DFT results

compound; space group; method; formation energy E_f of the most favorable swap defect between two different elements [eV]
Mo3Al2C; P4132; r2SCAN; 0.67
Cd2SnGeP4; I-4; r2SCAN+rVV10; 0.09